At the HSE06+BSE level, tetragonal Li4IClBr2 (space group I-4, tetragonal) shows a binding energy Eb of the lowest-energy direct exciton of 0.653 eV, an EX (lowest bright state) of 5.017 eV and a n(589 nm) with excitonic effects of 1.862.
According to HSE06+BSE, monoclinic KHSe (space group Cc, monoclinic) has a binding energy Eb of the lowest-energy direct exciton of 1.428 eV and an EX (lowest bright state) of 2.282 eV.
According to HSE06+BSE, monoclinic Be2F3I (space group Cm, monoclinic) ([010] axis strained uniaxially by +0.5%) has a binding energy Eb of the lowest-energy direct exciton of 1.524 eV, an EX (lowest bright state) of 4.738 eV and a n(589 nm) with excitonic effects of 1.653.
At the G0W0+BSE level, monoclinic AlCl2I (space group C2/m, monoclinic) shows a binding energy Eb of the lowest-energy direct exciton of 1.411 eV, an EX (lowest bright state) of 4.992 eV and a n(589 nm) with excitonic effects of 1.765.
At the G0W0+BSE level, orthorhombic SiZr2TiO8 (space group Cmm2, orthorhombic) shows a binding energy Eb of the lowest-energy direct exciton of 0.802 eV and a n(589 nm) with excitonic effects of 2.179.
According to HSE06+BSE, orthorhombic boron monosulfide (BS) (space group Fmm2, orthorhombic) (constrained to the BSe lattice) has a binding energy Eb of the lowest-energy direct exciton of 0.427 eV, an EX (lowest bright state) of 3.097 eV, an absorption edge at α = 10 μm⁻¹ of 2.963 eV, a reflectance R at λ = 589 nm of 20.17 % and a RI at 589 nm of 2.631.
At the HSE06+BSE level, C7H3F2N (space group P21/m) shows a binding energy Eb of the lowest-energy direct exciton of 1.786 eV, an EX (lowest bright state) of 2.711 eV and a n(589 nm) with excitonic effects of 1.813.
At the HSE06+BSE level, monoclinic LaCO (space group C2/m, monoclinic) (remark: doubtful) shows a binding energy Eb of the lowest-energy direct exciton of 0.502 eV and a n(589 nm) with excitonic effects of 2.207.
According to HSE06+BSE, cubic caesium hexafluorohafnate (Cs2HfF6) (space group Fm-3m, cubic) has a binding energy Eb of the lowest-energy direct exciton of 3.132 eV, an EX (lowest bright state) of 6.641 eV and a n(589 nm) with excitonic effects of 1.524.
According to G0W0+BSE, tetragonal zinc molybdenum oxide (ZnMoO4) (space group I41/a, tetragonal) has a binding energy Eb of the lowest-energy direct exciton of 0.581 eV and a n(589 nm) with excitonic effects of 2.280.
According to G0W0+BSE, monoclinic Sb7O5F11 (space group C2, monoclinic) (under 7.5 GPa) has a binding energy Eb of the lowest-energy direct exciton of 0.542 eV, an EX (lowest bright state) of 5.292 eV and a n(589 nm) with excitonic effects of 2.143.
At the G0W0+BSE level, rhombohedral CaZnBr2 (space group R-3m, rhombohedral) shows a binding energy Eb of the lowest-energy direct exciton of 0.937 eV and a n(589 nm) with excitonic effects of 1.944.
According to G0W0+BSE, NaF5 (space group I41/amd) (at 5 GPa) (remark: doubtful: the k-mesh, or the interpolation on it, may be too coarse) has a binding energy Eb of the lowest-energy direct exciton of 0.537 eV, an EX (lowest bright state) of 1.654 eV and an absorption edge at α = 10 μm⁻¹ of 1.592 eV.
According to HSE06+BSE, LaHfNbO6 (space group P-31c) (remark: doubtful) has a binding energy Eb of the lowest-energy direct exciton of 0.911 eV, an EX (lowest bright state) of 4.657 eV and a n(589 nm) with excitonic effects of 2.167.
According to HSE06+BSE, tetragonal RbMgCsF4 (space group I4mm, tetragonal) has a binding energy Eb of the lowest-energy direct exciton of 1.276 eV, an EX (lowest bright state) of 7.174 eV and a n(589 nm) with excitonic effects of 1.562.
According to HSE06+BSE, KAgF2 (space group P63/mmc) (+1.5% biaxial strain in the (11-20) plane) has a binding energy Eb of the lowest-energy direct exciton of 1.763 eV.
At the HSE06+BSE level, monoclinic dimagnesium tricarbide (Mg2C3) (space group C2/m, monoclinic) shows a binding energy Eb of the lowest-energy direct exciton of 0.290 eV, an EX (lowest bright state) of 2.817 eV and a n(589 nm) with excitonic effects of 2.880.